{"compound": "MnFeSi4", "space_group": "Cmce", "method": "r²SCAN", "largest atomic moment [μB]": 1.46, "lead of parallel spins over the best other order [meV per magnetic atom]": -24}
{"compound": "La2B4O9", "space_group": "P-1", "method": "r²SCAN", "elastic constant (C24) [GPa]": -28.0, "elastic constant (C25) [GPa]": 1.4, "elastic constant (C26) [GPa]": -6.2, "elastic constant (C34) [GPa]": -12.5, "elastic constant (C35) [GPa]": -4.2, "elastic constant (C36) [GPa]": -8.9}
{"compound": "Sr₂MnWO₆", "space_group": "P2₁/c", "method": "r²SCAN+U shifted to the HSE06 gap", "onset of direct absorption at 1 per μm [eV]": 3.29, "calculated onset above band gap [eV]": 0.21, "onset of direct absorption at 10 per μm [eV]": 3.44, "direct absorption at 589 nm [per μm]": 0.00, "efficiency of an ideal solar cell 0.5 μm thick by direct absorption [%]": 2.3}
{"compound": "MgScSi₆", "space_group": "P4/mmm", "method": "SOGGA11", "density of states within about 0.2 eV of the Fermi level [states/eV per atom]": 0.345}